First-principles data

κ-Al$_2$O$_3$ was studied in r2SCAN, where its c$_v$ at 298 K equals 0.776 J/g·K.